- AgHgSBr (Pmc2_1, #26): r2SCAN meta-GGA unit cell volume (8 atoms) 219.4 Å³
- IrRh7 (Fm-3m, #225): r2SCAN meta-GGA unit cell volume 440.7 Å³, number of atoms in the cell 32